compound  symmetry  system  theory  WF [eV]
(100) antiperovskite Mn3AgN surface  #221  MnAg termination above Mn2N  DFT (r2SCAN)  4.23